Simulation summary

| compound | symmetry | method | remark | magnetic moment [μB per formula unit] |
|---|---|---|---|---|
| Zr6CO2 | P-31m, no. 162 | DFT-r2SCAN | - | 0.00 |
| MoCsCl4 | Cmcm, no. 63 | r2SCAN+rVV10 | - | 0.00 |
| WLaBaRbO6 | F-43m, no. 216 | DFT-r2SCAN | - | 0.00 |
| PdPt2Cr | P4/mmm, no. 123 | DFT-PBEsol | other calculations of this phase find no net moment | 2.59 |
| TiMg3O2N2 | Fmm2, no. 42 | r2SCAN+rVV10 | - | 0.00 |
| Cs2IrCl2Br4 | I4/mmm | v2-sregTM | - | 0.99 |
| RbKSe | Pnma | r2SCAN+rVV10 | - | 0.00 |
| RhNiEr2Sb2 | P-4m2, no. 115 | r2SCAN+rVV10 | 4f moments left out | 0.00 |
| AlGaNb4C2 | P-6m2, no. 187 | DFT-r2SCAN | - | 0.00 |
| Cu3Pd12Co | P4/mmm, no. 123 | DFT-r2SCAN | - | 4.25 |
| CsCl-type MnPd | - | DFT-r2SCAN | not the ground state | 4.58 |
| Cd3YCsS5 | R3m, no. 160 | DFT-r2SCAN | - | 0.00 |
| CuMnGaS3 | C2221 | r2SCAN+rVV10 | - | 0.00 |
| Sn3Sc2Ba | P-1, no. 2 | DFT-r2SCAN | the magnetic order is undecided | 0.00 |
| AuCs3 | C2/m, no. 12 | optB86b-vdW | - | 0.00 |
| GdAg2 | I4/mmm | B3LYP | in its own antiferromagnetic order | 0.00 |
| FeGa2Al6 | P-62m | r2SCAN+SOC | - | 0.35 |
| B19′ CuZr | - | DFT-r2SCAN | - | 0.00 |
| V2CuO6 | P-1, no. 2 | PBEsol+SOC | - | 1.00 |
| ScGdGeH | I4/mmm, no. 139 | DFT-r2SCAN | - | 0.00 |
| Au3CuCo3Sc2 | Cm, no. 8 | BEEF-vdW | another spin order may be lower | 3.25 |
| Pb2Ra5Po2Te2 | R-3m, no. 166 | DFT-r2SCAN | - | 0.00 |
| NiTh(PO4)2 | P-3m1 | r2SCAN+U | - | 0.00 |
| WPdCa2O6 | P2_1/c, no. 14 | DFT-r2SCAN | - | 0.00 |